DFT results

## Ir3Ta [I4/mmm]
PBEsol results
formation energy from the elements: -0.61 eV per atom

## TiCuSn [P63mc]
r2SCAN results
formation energy from the elements: -0.24 eV per atom

## Al3Fe2Si [Fd-3m]
optB88-vdW results
remark: doubtful: it includes the strain energy of another functional's geometry
formation energy from the elements: -0.39 eV per atom

## BiZn23Fe3O30 [Cm]
r2SCAN+U results
formation energy from the elements: -1.64 eV per atom

## ReCoSi [P-62m]
r2SCAN results
formation energy from the elements: -0.27 eV per atom

## LaIn3Cu4O8 [R-3m]
r2SCAN results
formation energy from the elements: -1.60 eV per atom

## Li2SO4·H2O [P21]
RPBE results
formation energy from the elements: -1.51 eV per atom
experiment: formation enthalpy -1734 kJ/mol for Li2SO4(H2O) (monoclinic)

## LaRh3PtB [P6/mmm]
r2SCAN results
formation energy from the elements: -0.71 eV per atom

## Mn2AlC [P63/mmc]
PBEsol results
formation energy from the elements: -0.19 eV per atom

## bct Fe3B
r2SCAN results
formation energy from the elements: -0.15 eV per atom

## Pd8AgSi2 [Immm]
r2SCAN results
formation energy from the elements: -0.38 eV per atom

## CaTaNbRu3 [I4/mmm]
SCAN+rVV10 results
remark: doubtful: it includes the strain energy of another functional's geometry
formation energy from the elements: -0.32 eV per atom

## Zn3CdSi4As6Sb2 [P1]
PBEsol results
formation energy from the elements: -0.07 eV per atom

## GaGeSb2 [R-3m]
LDA results
formation energy from the elements: 0.06 eV per atom

## orthorhombic PbCsBr3 [Pnma]
RPBE results
formation energy from the elements: -1.33 eV per atom

## ZnCdOS [Pca2_1]
r2SCAN results
formation energy from the elements: -1.15 eV per atom

## IrHfPtO6 [Pmn2_1]
r2SCAN results
formation energy from the elements: -1.76 eV per atom

## Sn4GaCa23O32 [Cm]
r2SCANh results
formation energy from the elements: -2.89 eV per atom

## AlPt6Sr2 [C2/m]
r2SCAN+rVV10 results
formation energy from the elements: -0.77 eV per atom

## FeMn2Zr3 [P4/mmm]
r2SCAN results
formation energy from the elements: -0.02 eV per atom

## Cu6MgSi2 [P4/mmm]
r2SCAN results
formation energy from the elements: -0.03 eV per atom

## Sn3S3Se2Te [P3m1]
r2SCAN+rVV10 results
formation energy from the elements: -0.43 eV per atom

## IrNi2La2 [Immm]
r2SCAN results
formation energy from the elements: -0.47 eV per atom

## Ti6SiC4 [Cmcm]
r2SCAN results
formation energy from the elements: -0.95 eV per atom